DFT results

crystal & space group & case & theory & result \\
\hline
orthorhombic Pr$_2$SiO$_4$Te & - & - & the study of doping limits (r2SCAN, against HSE06's band edges) & Fermi-level limit for hole doping, measured upward from the top of the valence band -0.08 eV \\
Y8Ge3TeSe4 & R-3m & - & r2SCAN+rVV10 & R at λ = 450 nm 31 %; R at λ = 550 nm 32 %; R at λ = 633 nm 36 %; R at λ = 650 nm 36 % \\
At1 Bi6 O12 & R$\bar{3}$, No. 148 & - & r2SCAN+rVV10 & magnetic moment per atom 0.05 μB/atom \\
InGaP$_2$(001) [zincblende (100)]/PtP$_2$(100) interface & - & - & r2SCAN+rVV10 & shortest distance across the interface 2.22 angstrom \\
B2 K2 O6 Zr1 & R$\bar{3}$m, No. 166 & interstitial H (H$_\text{i}$), in the growth that favours it most & r2SCAN with HSE06 band edges & E$_{form}$ at the VBM (q = +1) -0.95 eV; E$_{form}$ at the VBM (q = -1) 5.57 eV \\
Ba2 Bi1 Lu1 O6 & C2/m, No. 12 & neutral Ba monovacancy (VBa), 30-atom cell, from the pure elements & r2SCAN & formation energy E$_f$ 9.84 eV \\
Ca3 Mg1 Sn2 & Ibam, No. 72 & - & r2SCAN & maximum phonon wavenumber 257 cm^-1; phonon band centre 136 cm^-1; T$_D$ derived from the average phonon frequency 260 K; largest gap in the phonon spectrum 0 cm^-1; ZPVE 25.3 meV per atom; specific heat c$_v$ at 298 K 0.376 kJ/(kg K) \\
Mn1 Ni1 O6 Te1 & P4$_2$nm, No. 102 & - & r2SCAN+U & one-dimensional r.m.s. amplitude of vibration of nickel atoms at 0 K 0.036 angstrom; one-dimensional r.m.s. amplitude of vibration of manganese atoms at 0 K 0.034 angstrom; one-dimensional r.m.s. amplitude of vibration of tellurium atoms at 0 K 0.027 angstrom; one-dimensional r.m.s. amplitude of vibration of oxygen atoms at 0 K 0.052 angstrom \\
Ni1 Pb1 Y1 & P6$_3$/mmc, No. 194 & - & PBEsol & density of electronic states g(E) within roughly 0.2 eV on either side of the Fermi level 0.543 states/eV per atom; isotropic shear modulus μ (Hill approximation) 38.17 GPa; Young's modulus E in the Hill approximation 100.3 GPa; C11 160.6 GPa; C12 108.6 GPa; C13 54.66 GPa \\
Br5 Rh1 Sr4 & C2/m, No. 12 & - & r2SCAN+rVV10 & E$_f$ -1.81 eV/atom \\
Gd$_2$Te$_3$ (gadolinium(III) telluride) & Pnma, No. 62 & - & r2SCAN+rVV10 & effective mass of holes in the c direction 0.38 m_0; hole effective mass along a 0.60 m_0; b-axis hole effective mass 1.7 m_0 \\
Ir8 La3 Sc1 & R3m, No. 160 & - & r2SCAN & worst-axis resistivity scaling figure of merit ρ$_0$ × λ 33.0 ×10⁻¹⁶ Ω m² \\